Calculated properties

anisotropic Eliashberg theory in r²SCAN predicts that orthorhombic Ti₂BN (Cmcm) has an anisotropic Eliashberg Tc (r2SCAN, with any spin-orbit correction) of 2.0 K.